Simulation summary

Crystal; Space group; Method; Remark; Result
CrAgS2; R3m, #160; PBEsol+U; other calculations of this phase find no net moment; total spin moment 3.0 μB/formula unit
CoNi4LiO6; C2/m, #12; r2SCAN+rVV10; -; net moment 0.00 μB/formula unit
Pt2EuSrP2; P-3m1, #164; r2SCAN; -; magnetic moment 6.5 μB/formula unit
GaInAg2Te4; I-4, #82; r2SCAN+rVV10; -; total spin moment 0.00 μB per formula unit